With r2SCAN+rVV10, we obtain for monoclinic TiSTe (space group C2/m, No. 12) a volume of 24.5 Å³ per atom.

Calculations on tetragonal Cs2TlF4 (space group I4/mmm, No. 139) with r²SCAN yield a volume of 23.4 Å³ per atom.

With MACE-MPA-0 (machine-learned potential), we obtain for tetragonal ordered WTiGe0.5Si3.5 (space group P4mm, No. 99) a volume of 13.8 Å³ per atom.

Calculations on W4Ta3Mo9 (space group Pm-3m) with r²SCAN yield a volume of 16.1 Å³ per atom.

With r²SCAN, we obtain for Ba2Sr6Mg (space group Immm) a volume of 56.1 Å³ per atom.

With MACE-MPA-0 (machine-learned potential), we obtain for tetragonal Zr4N5 (space group I4/m, No. 87) a volume of 13.2 Å³ per atom.

With GGA-PBEsol, we obtain for orthorhombic LiBaN (space group Pnma, No. 62) (remark: doubtful: two programs disagree under PBEsol) a volume of 18.0 Å³ per atom.

Calculations on tetragonal ordered Cs0.5Rb0.5In0.5Ga0.5O2 (space group I-4, No. 82) (external pressure of 3 GPa) with optB88-vdW yield a volume of 18.2 Å³ per atom.

Calculations on orthorhombic Rb3AuPb4 (space group Pmmn, No. 59) with r²SCAN yield a volume of 41.5 Å³ per atom.

Calculations on cubic AgCr4NiSe8 (space group F-43m, No. 216) with PET-OMat-S (machine-learned potential) yield a volume of 20.7 Å³ per atom.

With r²SCAN, we obtain for CsRbNaF3 (space group P21/m) a volume of 20.2 Å³ per atom.

With MS1, we obtain for orthorhombic Ca3ScNSb2 (space group Immm, No. 71) a volume of 24.8 Å³ per atom.